Simulation summary

With HSE06 hybrid DFT, we obtain for HfNiAgAl [F-43m] a cell volume of 251.4 Å³ and a number of atoms in the cell of 16.
Calculations on LiTiPtTl [F-43m] with r2SCAN+rVV10 yield a cell volume (16 atoms) of 257.6 Å³.
With HSE06 hybrid DFT, we obtain for AgNbN2 [R-3m] a cell volume (hexagonal axes) of 160.2 Å³, a number of formula units Z of 3 and a volume per atom of 13.35 Å³.
With r2SCAN meta-GGA, we obtain for NaFe2Mo2O8(OH)·H2O [Cm] a cell volume (36 atoms) of 411.8 Å³.
With HSE06 hybrid DFT, we obtain for Nb4ZnAlC2 [P-6m2] a cell volume of 115.9 Å³, a number of formula units Z of 1 and a volume per atom of 14.48 Å³.
Calculations on Y6PaO12 [R-3] with r2SCAN meta-GGA yield a cell volume (hexagonal axes, Z = 3) of 810.5 Å³.
With SevenNet-l3i5 (machine-learned potential), we obtain for ScGaO3 [Cm] a cell volume of 232.8 Å³ and a number of formula units Z of 4.
Calculations on Lu2Sc2InN5 [C2] with DFT (PBEsol) yield a cell volume of 490.4 Å³ and a number of formula units Z of 4.